Simulation summary

Task: estimate the r²SCAN+U result for Ca3LaMn4O12 (space group No. 6).
Answer: compression modulus 183 GPa

Q: What does r²SCAN give for Mg4NbRh5 (space group No. 123)?
A: The compression modulus is 133 GPa.

Task: estimate the MACE-MPA-0 (machine-learned potential) result for Al3O6Sc (space group No. 148).
Answer: compression modulus 188 GPa

Task: estimate the r²SCAN+rVV10 result for Cl9Cs3Ru2 (space group No. 194).
Answer: compression modulus 17 GPa

Task: estimate the r²SCAN+rVV10 result for HgPo (space group Fm-3m).
Answer: compression modulus 54 GPa

Q: What does r²SCAN give for GaInMgS4 (space group No. 74)?
A: The compression modulus is 80 GPa.

Q: What does r²SCAN+rVV10 give for Cs2HgSe (space group No. 225)?
A: The compression modulus is 18 GPa.

Q: What does r²SCAN give for CaLaZn10 (space group No. 47)?
A: The compression modulus is 77 GPa.